Calculated properties

When the point defect N_O in tetragonal dysprosium orthoniobate is calculated with r²SCAN with HSE06 band edges (remark: further charges may be stable; 4f levels left out), the (0/-1) charge transition level above the VBM is 1.88 eV and the (0/-1) charge transition level below the CBM is 3.58 eV.

We ran r²SCAN+rVV10 with HSE06 band edges on the point defect In_Hg in mercury(II) telluride (P3221) (remark: further charges may be stable) and found that its (+1/-1) charge transition level above the VBM is 0.93 eV and its (+1/-1) charge transition level below the CBM is 0.03 eV.

We ran r²SCAN with HSE06 band edges on the point defect N_O in barium zirconium oxide (R-3c) (remark: further charges may be stable) and found that its (0/-1) charge transition level above the VBM is 1.93 eV and its (0/-1) charge transition level below the CBM is 2.77 eV.

We ran DD-RSH-CAM on Li on Mg's site in MgHgZn2S4 (I-42m) and found that its (+1/-1) charge transition level above the VBM is 1.03 eV and its (+1/-1) charge transition level below the CBM is 2.26 eV.

We ran r²SCAN+rVV10 with HSE06 band edges on the point defect F_Se in chalcopyrite silver selenogallate and found that its (+1/-1) charge transition level above the VBM is 1.01 eV and its (+1/-1) charge transition level below the CBM is 0.43 eV.

When the point defect Be_B in Rb2SbB3O8 (P21/c) (4e Wyckoff site, (x, y, z) = (0.1, 0.17, 0.71)) is calculated with HSE, the (0/-1) charge transition level above the VBM is 1.52 eV and the (0/-1) charge transition level below the CBM is 4.15 eV.

When the point defect F_S in argyrodite (Ag8GeS6) (Wyckoff position 4a (0.24, 0.73, 0.11)) is calculated with HSE, the (+1/0) charge transition level above the VBM is 1.52 eV and the (+1/0) charge transition level below the CBM is 0.01 eV.

When the point defect V_As in ZnGa4As4S (R3m) (Wyckoff position 3a (0, 0, 0.95)) is calculated with HSE (remark: further charges may be stable), the (+3/+1) charge transition level above the VBM is 0.22 eV, the (+3/+1) charge transition level below the CBM is 1.21 eV, the (+1/-1) charge transition level above the VBM is 0.82 eV and the (+1/-1) charge transition level below the CBM is 0.60 eV.